| compound | space group | functional | remark | result |
|---|---|---|---|---|
| barium nickel vanadate | R-3 | r²SCAN | - | total spin moment per formula unit 0.00 μB |
| BeTi2 | P4/mmm | r2SCAN+rVV10 | the magnetic order is undecided | total magnetic moment per formula unit 0.00 μ_B |
| InBiTe2 | R-3m | r2SCAN+rVV10 | - | net magnetic moment 0.00 μB per formula unit |
| M-type lutetium orthotantalate | C2/c | HSE | - | net magnetic moment 0.00 μB per formula unit |
| Cs2MgGeTe4 | C2 | r2SCAN+rVV10 | - | magnetic moment 0.00 μB per formula unit |
| Sr5TeS4 | R-3m | r²SCAN | - | total magnetic moment 0.00 μB per formula unit |
| lithium hexafluoromanganate(IV) | P-421m | GGA-PBEsol | another spin order may be lower | total magnetic moment per formula unit 3.00 μ_B |
| Cu3YBa2O6F | Pmmm | r²SCAN | - | magnetic moment 0.00 μB per formula unit |
| Al2Ag10Ca | Fmmm | r²SCAN | - | magnetic moment 0.00 μB per formula unit |
| CoNbSe2 | P21/c | r2SCAN+rVV10 | - | net magnetic moment 0.00 μB per formula unit |
| Al2Cu3Pd3 | Pn-3m | r²SCAN | - | magnetic moment per formula unit 0.00 μB |
| HfMoO5 | P21/c | HSE06+D3 | - | magnetic moment 0.00 μB/formula unit |
| Ba3H4 | P63/mcm | r²SCAN | the magnetic order is undecided | total magnetic moment per formula unit 1.52 μB |
| Co4Ir3 | Immm | PBEsol+SOC | other calculations of this phase find no net moment | net magnetic moment 3.96 μB per formula unit |
| Zr4HfC4 | I4/m | r²SCAN | - | net moment 0.00 μB/formula unit |
| GaCo3Mg2 | R-3m | AM05 | - | total magnetic moment 3.78 μB per formula unit |
| MnTaSe5 | P21/m | GGA-PBEsol | not the ground state | magnetic moment per formula unit 3.69 μB |
| Fe2OF3 | Amm2 | r2SCAN+U | - | total magnetic moment per formula unit 1.00 μ_B |
| Mn(O2)(OH)2·4H2O | C2/c | HSE06+D3 | - | net moment 0.00 μB/formula unit |
| FeCuI4 | I-4 | r2SCAN+rVV10 | - | magnetic moment 0.00 μB/formula unit |
| Mn3Ir2PdNi6 | Pmm2 | r²SCAN | another spin order may be lower | magnetic moment 14.01 μB/formula unit |
| Mn4VZr | R3m | r²SCAN | - | net magnetic moment 3.93 μB per formula unit |
| Al2InFe | I4/mmm | HSE | another spin order may be lower | total magnetic moment per formula unit 2.94 μB |
| AuAgBr3 | C2/m | r2SCAN+rVV10 | - | magnetic moment 0.00 μB/formula unit |
| Ga2Cu3Sb3 | P1 | r2SCAN+rVV10 | - | net moment per formula unit 0.00 μB |
| LuTaRu4Sn2 | I41/amd | r²SCAN | - | net magnetic moment 0.00 μB/formula unit |
| Re2Cu5O10 | P-1 | r²SCAN | - | total spin moment per formula unit 1.00 μB |
| Tl4SiS4 | Cc | r2SCAN+rVV10 | - | total spin moment per formula unit 0.00 μB |
| Al5FeMn2 | Amm2 | GGA-PBEsol | another spin order may be lower | total spin moment per formula unit 5.85 μB |
| RhYGeH | P4/nmm | r²SCAN | - | total spin moment per formula unit 0.00 μB |
| TiCrAs2 | P-3m1 | GGA-PBEsol | - | total magnetic moment per formula unit 0.00 μ_B |
| Nb2Cr2Ni2C | I-4m2 | GGA-PBE | - | total magnetic moment 0.15 μB/formula unit |